Simulation summary

1. PtCu₃ [I4/mmm]: EAM (force field) volume of the conventional unit cell (16 atoms) 189.0 Å³, volume per atom 11.81 Å³
2. H₃F₂ [P1]: rVV10 volume of the unit cell (Z = 2) 112.1 Å³
3. Sn4SSe2Te [P4/mmm]: PET-MAD-S 1.6 (machine-learned potential) volume of the conventional unit cell 224.9 Å³, number of formula units Z 1
4. LiAlO₂ [I4̄2d]: r²SCAN volume of the conventional unit cell (Z = 4) 161.0 Å³